Computed values

When NbMoSe3S in P3m1 is calculated with GFN1-xTB (tight binding), the volume of the conventional unit cell (Z = 1) is 109.5 Å³. When TlCoS2 in R-3m is calculated with DFT-PBE, the cell volume V (hexagonal axes) is 229.9 Å³, the number of atoms in the cell is 12 and the volume per atom is 19.16 Å³. We ran DFT-PBEsol on SrH2GeO4 in I-42d and found that its volume of the unit cell is 359.7 Å³ and its number of atoms in the cell is 32. When MgNi2F6 in P-31m is calculated with r2SCAN+U, the cell volume V (Z = 1) is 97.65 Å³ and the volume per atom is 10.85 Å³. When BiSb3Se4Te2 in Cm is calculated with HSE06+D3, the volume of the conventional unit cell (Z = 2) is 592.0 Å³. When Sr2CuPdCl8 in Fmmm is calculated with PET-OMat-S+D3(BJ) (machine-learned potential) (remark: not the ground state), the unit cell volume is 1192 Å³ and the number of formula units Z is 4. We ran hybrid DFT (HSE06) on thorium titanate in C2/c and found that its volume of the unit cell (36 atoms) is 434.5 Å³. We ran GFN1-xTB (tight binding) on Si3Ge5 in P3m1 and found that its volume of the conventional unit cell is 186.8 Å³ and its number of atoms in the cell is 8. When Cs3OBr in P63/mmc is calculated with r2SCAN+rVV10, the unit cell volume is 359.5 Å³ and the number of formula units Z is 2. When ZrSiCSn in Pmm2 is calculated with DFT (r2SCAN), the unit cell volume is 74.35 Å³ and the number of formula units Z is 1. We ran MACE-MPA-0 (machine-learned potential) on Ba5Hf4S13 in I4/mmm and found that its unit cell volume (Z = 2) is 1136 Å³. We ran DFT (r2SCAN) on ordered Ta0.375Nb0.625C in P3m1 and found that its unit cell volume is 185.2 Å³, its number of atoms in the cell is 16 and its volume per atom is 11.58 Å³. When BaLu2Ta in P-6m2 is calculated with DFT-PBEsol, the unit cell volume is 110.9 Å³, the number of atoms in the cell is 4 and the volume per atom is 27.73 Å³. When TiWS3Se in P3m1 is calculated with GFN1-xTB (tight binding) (remark: doubtful: it relaxed to a cell whose proportions differ from the given one's by over 8%), the unit-cell volume is 207.2 Å³ and the number of formula units Z is 2. When La3Si3Sb in P4/mmm is calculated with DFT (r2SCAN), the unit cell volume (Z = 1) is 207.8 Å³ and the volume per atom is 29.69 Å³. We ran PET-OMat-S (machine-learned potential) on Hf2OsSi2 in C2/m and found that its unit cell volume (Z = 4) is 334.5 Å³ and its volume per atom is 16.73 Å³. We ran r2SCAN+rVV10 on Li2NbOF5 in Cm and found that its volume of the unit cell (Z = 2) is 189.5 Å³ and its volume per atom is 10.53 Å³. We ran r2SCAN+rVV10 on BiAuBr6 in C2/c and found that its unit cell volume is 992.0 Å³ and its number of formula units Z is 4. We ran DFT (r2SCAN) on CuW2N3 in P-3m1 and found that its unit cell volume (6 atoms) is 64.32 Å³. We ran DFT-PBEsol on Ti4CoAg in P4/mmm and found that its unit cell volume (Z = 1) is 91.35 Å³. We ran rev-vdW-DF2 on SbAsTe3 in R3m and found that its volume of the unit cell (hexagonal axes) is 455.9 Å³, its number of formula units Z is 3 and its volume per atom is 30.39 Å³. We ran hybrid DFT (HSE06) on TaVPt6 in Cmmm and found that its unit cell volume (Z = 2) is 242.2 Å³. When Ta2Nb4C3N3 in P3m1 is calculated with rMS-RPBEl, the unit cell volume is 130.6 Å³ and the number of formula units Z is 1. When zirconium monobromide in R-3m is calculated with rev-vdW-DF2, the volume of the conventional unit cell (hexagonal axes) is 302.3 Å³ and the number of atoms in the cell is 12. We ran revPBE on wurtzite GaAs in P63mc and found that its unit cell volume (Z = 2) is 99.73 Å³. When RuRhAl4 in Cmmm is calculated with DFT (r2SCAN), the volume of the unit cell (12 atoms) is 165.9 Å³ and the volume per atom is 13.83 Å³. When La4NP2Bi in Cmcm is calculated with MACE-MPA-0 (machine-learned potential), the unit-cell volume (32 atoms) is 919.0 Å³. We ran DFT (r2SCAN) on PaOs3B in Pm-3m and found that its conventional cell volume is 74.50 Å³ and its number of atoms in the cell is 5. We ran PET-MAD-S 1.6+D3(BJ) (machine-learned potential) on CdZnTe2 in Pmc21 and found that its cell volume is 248.7 Å³, its number of formula units Z is 2 and its volume per atom is 31.09 Å³. We ran BEEF-vdW on Ba2SrLa4O9 in R3 and found that its unit cell volume (hexagonal axes) is 951.3 Å³ and its number of atoms in the cell is 48. We ran DFT-PBEsol on VMo4Si3 in I4/mcm and found that its unit-cell volume is 438.7 Å³ and its number of formula units Z is 4. When TaMoSe4 in Cm is calculated with PBE+D3(BJ), the unit cell volume (12 atoms) is 242.8 Å³ and the volume per atom is 20.24 Å³.